Simulation summary

1. Sr2SnSe4 (space group Ama2): r2SCAN+rVV10 K0 32 GPa